Formula	Symmetry	Case	Theory	Largest lasting magnetic moment of any d shell in the paramagnetic regime [μB]	Maximum instantaneous local moment of a d shell [μB]	Effective mass enhancement
tetragonal CoFeV2	P4/mmm	-	PBEsol+DMFT	0.763	1.909	1.975
BaMoSe3	P63/mmc	-	PBEsol+DMFT	1.300	2.117	2.805
trigonal Mo3S7SeV	P3m1	on the lattice of TaMo3S7Se	PBEsol+DMFT	0.519	1.823	1.500
3R-niobium diselenide	R3m	-	PBEsol+DMFT	0.277	1.712	1.195